Calculations on In2GaAlSiTe4 [P1] (temperature: 600, bands: hse06, carriers: electrons, doping: 19) with strained cells' levels (r2SCAN, without spin-orbit coupling) yield a CBM deformation potential E$_{def}$ of 2.3 eV.